Simulation summary

formula	space group	method	remark	result
InAl<sub>5</sub>As<sub>6</sub>	C222	HSE06	-	cell volume V 570.0 Å³; number of atoms in the cell 24
CoAuIn<sub>4</sub>	R-3m	rSCAN	-	cell volume V (hexagonal axes, Z = 3) 386.8 Å³
CrB-type CuZr	-	MEAM (force field)	doubtful: it relaxed to a cell whose proportions differ from the given one's by over 8%	cell volume V 140.5 Å³; number of formula units Z 4
HfTiOs<sub>2</sub>P<sub>2</sub>	P-62m	r2SCAN	-	cell volume V 259.7 Å³; number of formula units Z 3
La<sub>2</sub>Au<sub>2</sub>SbP	P3m1	PBEsol	-	cell volume V 143.7 Å³; number of formula units Z 1
ZnTe	R3m	Stillinger-Weber (force field)	-	cell volume V (hexagonal axes, 18 atoms) 511.0 Å³; volume per atom 28.39 Å³
Sc<sub>2</sub>TaC<sub>2</sub>	C2/c	r2SCAN	-	cell volume V 291.2 Å³; number of formula units Z 4
TiNiSi	F-43m	MACE-MPA-0+D3(BJ) (machine-learned potential)	-	cell volume V 166.8 Å³; number of formula units Z 4
Ta<sub>5</sub>Nb<sub>3</sub>N<sub>8</sub>	Amm2	PBEsol	-	cell volume V 334.0 Å³; number of formula units Z 2
Hf2GaAl3	R-3m	r²SCAN+SOC	-	cell volume V (hexagonal axes) 303.3 Å³; number of atoms in the cell 18; volume per atom 16.85 Å³
Sr<sub>2</sub>LaNbO<sub>6</sub>	P4/mmm	SevenNet-0 (machine-learned potential)	-	cell volume V (10 atoms) 163.8 Å³
NdCuSi	P4/nmm	BEEF-vdW	doubtful: the cell isn't fully relaxed	cell volume V 120.0 Å³; number of atoms in the cell 6
Ba<sub>3</sub>NiO<sub>4</sub>	R-3	r²SCAN+U+rVV10	-	cell volume V (hexagonal axes, 48 atoms) 875.5 Å³
Mg5CdS2Se4	P1	PET-MAD-S 1.6 (machine-learned potential)	-	cell volume V (Z = 1) 305.7 Å³; volume per atom 25.48 Å³
Au<sub>3</sub>Sn	Fm-3m	PET-OMat-S (machine-learned potential)	-	cell volume V 316.6 Å³; number of atoms in the cell 16
CaLa<sub>2</sub>Zn	Immm	r2SCAN	-	cell volume V (Z = 2) 252.2 Å³; volume per atom 31.52 Å³
Ti6ZnSn	Pm-3	HSEsol	-	cell volume V 131.6 Å³; number of atoms in the cell 8
YLF (LiYF<sub>4</sub>)	-	r2SCAN	-	cell volume V 285.8 Å³; number of atoms in the cell 24
ScCuSi	P2<sub>1</sub>/m	r2SCAN	-	cell volume V (Z = 6) 278.3 Å³
TaW<sub>2</sub>Ti	Pm	r²SCAN+SOC	-	cell volume V 65.84 Å³; number of formula units Z 1
ordered NbAs<sub>0.5</sub>P<sub>0.5</sub>	Imm2	PBEsol	-	cell volume V 130.7 Å³; number of atoms in the cell 8; volume per atom 16.33 Å³
CuNbO4	P21/m	r2SCAN	-	cell volume V 152.4 Å³; number of formula units Z 2
Co3Ni5	P2/m	PET-OMat-S (machine-learned potential)	-	cell volume V 86.31 Å³; number of formula units Z 1; volume per atom 10.79 Å³
GaScO<sub>3</sub>	Cm	PBEsol	-	cell volume V (Z = 4) 223.7 Å³
ordered Sn<sub>2.5</sub>Si<sub>1.5</sub>Pb	R3m	HSE06	-	cell volume V (hexagonal axes, 30 atoms) 926.6 Å³; volume per atom 30.89 Å³
U<sub>3</sub>P<sub>2</sub>S	P-3m1	r2SCAN	-	cell volume V 136.6 Å³; number of formula units Z 1
HfNbC<sub>2</sub>	Pmmm	PET-OMat-S (machine-learned potential)	-	cell volume V (Z = 1) 47.70 Å³; volume per atom 11.93 Å³
Mg<sub>2</sub>Ni<sub>2</sub>H<sub>5</sub>	P4/mmm	r2SCAN	-	cell volume V 70.65 Å³; number of atoms in the cell 9
fcc Ag	-	LDA	-	cell volume V (4 atoms) 64.00 Å³
ordered Al<sub>0.5</sub>Ga<sub>0.5</sub>Sb	P-4m2	PBEsol+D3(BJ)	-	cell volume V 111.7 Å³; number of atoms in the cell 4
Cu<sub>2</sub>CdSiS<sub>2</sub>Te<sub>2</sub>	Fmm2	HSE06	-	cell volume V (Z = 4) 756.3 Å³
Zr2VRu3Si3	Amm2	PET-OMat-S (machine-learned potential)	-	cell volume V 274.9 Å³; number of atoms in the cell 18